{"compound": "La3GaOS5", "space_group": "Pnma, no. 62", "method": "r2SCAN", "bulk modulus [GPa]": 76}
{"compound": "Ag", "space_group": "Fm-3m, no. 225", "method": "r2SCAN", "bulk modulus [GPa]": 104, "experimental value": "bulk modulus = 102 GPa (cubic, 298 K, adiabatic)"}
{"compound": "Ba3CuRu2O9", "space_group": "P2_1/m, no. 11", "method": "r2SCAN", "bulk modulus [GPa]": 109}
{"compound": "Zr2NiRu", "space_group": "Fm-3m, no. 225", "method": "r2SCAN", "bulk modulus [GPa]": 162}
{"compound": "YbRhIn4", "space_group": "Pmma, no. 51", "method": "r2SCAN", "bulk modulus [GPa]": 73}
{"compound": "Ba2SrCu2", "space_group": "P4/mbm", "method": "r2SCAN", "bulk modulus [GPa]": 19}
{"compound": "VCoRuRh", "space_group": "Pmmm", "method": "r2SCAN", "bulk modulus [GPa]": 250}
{"compound": "La3Sc5", "space_group": "Cmmm, no. 65", "method": "r2SCAN", "bulk modulus [GPa]": 39}
{"compound": "Be2(BO3)(NO3)", "space_group": "Pma2, no. 28", "method": "r2SCAN", "bulk modulus [GPa]": 91}
{"compound": "Ba4Sr2Gd2Co4O15", "space_group": "Cc", "method": "r²SCAN+U", "bulk modulus [GPa]": 100}
{"compound": "Ca2AuGa3", "space_group": "Cm", "method": "r2SCAN", "bulk modulus [GPa]": 63}
{"compound": "CsHSO4", "space_group": "P21/c", "method": "r2SCAN", "bulk modulus [GPa]": 18}
{"compound": "CdTl4P4Se", "space_group": "R3m, no. 160", "method": "PET-MAD-S 1.6 (machine-learned potential)", "bulk modulus [GPa]": 53}
{"compound": "ordered Sr0.8Ca0.2F2", "space_group": "I4/m, no. 87", "method": "r2SCAN", "bulk modulus [GPa]": 77}
{"compound": "CsCa2Nb3O10", "space_group": "P2_1/c, no. 14", "method": "r2SCAN", "bulk modulus [GPa]": 90}
{"compound": "MgNi4CoO8", "space_group": "P-1, no. 2", "method": "r²SCAN+U", "bulk modulus [GPa]": 156}
{"compound": "SrInF5", "space_group": "C2/c, no. 15", "method": "r2SCAN", "bulk modulus [GPa]": 66}
{"compound": "VCrGaN", "space_group": "P-3m1, no. 164", "method": "r2SCAN", "bulk modulus [GPa]": 149}
{"compound": "NaSrP", "space_group": "P-62m, no. 189", "method": "r²SCAN+rVV10", "bulk modulus [GPa]": 42}
{"compound": "Na3AsSe3", "space_group": "P2_13, no. 198", "method": "r²SCAN+rVV10", "bulk modulus [GPa]": 23}
{"compound": "Nb2PdAu", "space_group": "P4/mmm", "method": "r2SCAN", "bulk modulus [GPa]": 200}
{"compound": "ZnN4H8Te", "space_group": "P2_1, no. 4", "method": "r²SCAN+rVV10", "bulk modulus [GPa]": 22}
{"compound": "Nb3N", "space_group": "Pnma, no. 62", "method": "LDA", "bulk modulus [GPa]": 223}
{"compound": "NiIr2Zn4", "space_group": "I4/mmm, no. 139", "method": "r2SCAN", "bulk modulus [GPa]": 173}